Calculated properties

In2SbAs in P4mm by PBE+D3(BJ) => unit cell volume (4 atoms) 102.3 Å³
CsKMg<sub>2</sub>As<sub>2</sub> in No. 99 by LDA => conventional cell volume (6 atoms) 163.7 Å³
Pd<sub>4</sub>In<sub>3</sub>Sn<sub>3</sub> in No. 156 by PBEsol => unit cell volume 207.8 Å³, number of formula units Z 1, volume per atom 20.78 Å³
chalcopyrite MgSiP<sub>2</sub> in No. 122 by revTPSS => conventional cell volume 334.2 Å³, number of formula units Z 4, volume per atom 20.89 Å³
Mg2TcN3 in P-1 by r²SCAN => unit cell volume (12 atoms) 139.4 Å³
ZrPt<sub>2</sub> in No. 71 by r²SCAN => cell volume V (Z = 2) 104.9 Å³
Ba<sub>3</sub>Sn<sub>2</sub>P<sub>4</sub> in No. 15 by r2SCAN+rVV10 => cell volume V 1143 Å³, number of formula units Z 4
InAl<sub>3</sub>O<sub>6</sub> in No. 12 by r²SCAN => cell volume V 214.6 Å³, number of atoms in the cell 20
hcp Re in No. 194 by MACE-MPA-0 (machine-learned potential) => unit cell volume (2 atoms) 30.37 Å³, volume per atom 15.18 Å³
Al<sub>2</sub>B<sub>2</sub>SbAs<sub>3</sub> in No. 8 by MACE-MPA-0 (machine-learned potential) => cell volume V (Z = 2) 315.3 Å³
cubic HfO<sub>2</sub> in No. 225 by SevenNet-l3i5 (machine-learned potential) => conventional cell volume (Z = 4) 130.8 Å³
La3CuPbS7 in P63 by HSE06 => volume of the unit cell (Z = 2) 572.1 Å³
SrNiGeN in No. 129 by SevenNet-0 (machine-learned potential) => unit cell volume 132.5 Å³, number of formula units Z 2, volume per atom 16.57 Å³
YAlC in No. 63 by vdW-DF-cx => unit cell volume 192.4 Å³, number of formula units Z 4
La<sub>5</sub>Sn<sub>3</sub> in No. 193 by r²SCAN => cell volume V (16 atoms) 556.3 Å³, volume per atom 34.77 Å³
AuCuAgIn<sub>4</sub> in No. 1 by PBEsol => cell volume 145.5 Å³, number of atoms in the cell 7
TlSnVO<sub>4</sub> in No. 160 by r2SCAN+rVV10 => unit cell volume (hexagonal axes) 420.4 Å³, number of atoms in the cell 21
rock-salt BaTe in Fm-3m by r²SCAN => volume of the conventional unit cell 352.6 Å³, number of formula units Z 4
LaAu<sub>4</sub>Ga<sub>3</sub> in No. 123 by TM (remark: doubtful: the cell isn't fully relaxed) => volume of the unit cell 156.7 Å³, number of atoms in the cell 8
Ca<sub>2</sub>AsI in No. 166 by PBEsol+D3 => volume of the conventional unit cell (hexagonal axes, 12 atoms) 345.2 Å³
SrPb2Sn3Se9 in C2 by PBEsol => unit-cell volume 920.0 Å³, number of formula units Z 2, volume per atom 30.67 Å³
Cd<sub>2</sub>Si<sub>2</sub>PAs<sub>3</sub> in No. 1 by r²SCAN => unit cell volume 185.9 Å³, number of formula units Z 1
La<sub>2</sub>Mg<sub>6</sub>In<sub>3</sub> in No. 189 by r²SCAN => cell volume (Z = 1) 296.3 Å³
B2 PdCu in No. 221 by r²SCAN => unit cell volume 26.56 Å³, number of atoms in the cell 2, volume per atom 13.28 Å³
Ti<sub>2</sub>CrFe<sub>4</sub>Be in No. 123 by PBEsol => unit cell volume 88.32 Å³, number of atoms in the cell 8
Mg2Cu in P-3m1 by PBEsol => unit cell volume (6 atoms) 109.5 Å³, volume per atom 18.24 Å³
Pb<sub>2</sub>SiSe<sub>4</sub> in No. 14 by r2SCAN+rVV10 => unit-cell volume 794.9 Å³, number of formula units Z 4
YAgS<sub>2</sub> in No. 113 by r2SCAN+rVV10 => cell volume V 172.7 Å³, number of formula units Z 2
Ga<sub>4</sub>P<sub>3</sub>Sb in No. 8 by r²SCAN => volume of the conventional unit cell 355.1 Å³, number of formula units Z 2
TiTa2Mo in F-43m by rSCAN => cell volume (16 atoms) 271.0 Å³, volume per atom 16.94 Å³
NaNbO<sub>3</sub> in No. 161 by PBE => unit cell volume (hexagonal axes, Z = 6) 370.1 Å³, volume per atom 12.34 Å³
CSi<sub>11</sub> in No. 25 by PBEsol => cell volume V 217.5 Å³, number of formula units Z 1, volume per atom 18.12 Å³